First-principles data

Task: estimate the r2SCAN-L result for Nb₂CrMn (space group Fm-3m).
Answer: unit cell volume 232.1 Å³ and number of formula units Z 4

Q: What does r2SCAN+rVV10 give for Sr₂InAlSe₅ (space group Cmc2₁)?
A: The unit cell volume is 941.4 Å³, the number of formula units Z is 4 and the volume per atom is 26.15 Å³.

Q: What does rev-vdW-DF2 give for HfTi₂Te₆ (space group P-31m)?
A: The conventional cell volume is 259.8 Å³ and the number of formula units Z is 1.

Q: What does r2SCAN+rVV10 give for Rb₃Sm₂AcTe₆ (space group C2/m)?
A: The unit cell volume (24 atoms) is 951.1 Å³.

Task: estimate the DFT-LDA result for Fe2Pd (space group Cmmm).
Answer: cell volume (Z = 4) 142.7 Å³ and volume per atom 11.90 Å³

Q: What does DFT (PBEsol) give for Au₄InGa₂ (space group R-3m)?
A: The unit cell volume (hexagonal axes, Z = 3) is 419.8 Å³ and the volume per atom is 19.99 Å³.

Task: estimate the r2SCAN+rVV10 result for Ag₂PbThBr₈ (space group P-1).
Answer: unit cell volume 388.1 Å³ and number of atoms in the cell 12

Q: What does LAK give for FeCoB (space group Amm2) (remark: doubtful)?
A: The volume of the conventional unit cell (Z = 8) is 225.1 Å³.

Task: estimate the DFT (r2SCAN) result for Zn2InPN4 (space group Pmn21).
Answer: unit-cell volume (16 atoms) 184.1 Å³

Task: estimate the MACE-MPA-0 (machine-learned potential) result for SiGe (space group P6₃/mmc).
Answer: unit cell volume 73.51 Å³, number of formula units Z 2 and volume per atom 18.38 Å³

Q: What does r2SCANh give for SmTiO2N (space group Pc)?
A: The unit cell volume (20 atoms) is 235.2 Å³.

Task: estimate the DFT-LDA result for OsRuFe₆C₈ (space group R3).
Answer: volume of the unit cell (hexagonal axes) 411.8 Å³ and number of formula units Z 3

Task: estimate the DFT (r2SCAN) result for Y₃CuIn₂Al₃ (space group P-62m).
Answer: volume of the conventional unit cell (9 atoms) 195.6 Å³

Q: What does HSE06+D3 give for C₄H₁₀F₄PbS₂ (space group P2₁/c)?
A: The unit-cell volume (84 atoms) is 918.8 Å³.

Q: What does mBEEF give for Ag₂GaBS₄ (space group I-4)?
A: The unit cell volume is 302.8 Å³ and the number of formula units Z is 2.

Task: estimate the hybrid DFT (HSE06) result for BaCaZnAs₂ (space group Cmc2₁).
Answer: volume of the conventional unit cell 537.3 Å³, number of atoms in the cell 20 and volume per atom 26.86 Å³